DFT results

## V2S3Te [P3m1]
rVV10 results
remark: without LO-TO splitting
highest phonon wavenumber at q = 0 (without LO–TO splitting): 353 cm-1

## CuZrGe2 [P4/nmm]
r²SCAN results
elastic compliance sum S11 + S12 at 0 K: 4.67 1/TPa
0 K compliance matrix element S13: -2.22 1/TPa
0 K compliance matrix element S33: 7.64 1/TPa

## SnCr2CsO8 [C2/m]
r2SCAN+U results
mean atomic volume: 17.5 Å3/atom

## MgZrN2 [I41/amd], S on N's site
r2SCAN with HSE06 band edges results
(0/+) charge transition level above the VBM: 1.59 eV
(0/+) charge transition level below the CBM: 0.00 eV

## La6Bi2Te3S [C2/m]
r2SCAN+rVV10 results
partial DOS of S 3p states at EF per eV and S atom: 0.026

## BeSeO3·H2O [P2_12_12_1], point defect Ga_{Be}
HSE results
(−/+) charge transition level above the VBM: 4.15 eV
(−/+) charge transition level below the CBM: 2.43 eV

## Bi5AgS8 [C2/m], temperature: 600, bands: hse06, carriers: holes, doping: 19
strained cells' levels (r2SCAN, without spin-orbit coupling) results
deformation potential constant for holes: 2.2 eV

## Ga2Co3 (103) [P4/mmm]
r²SCAN results
surface energy: 1.93 J/m^2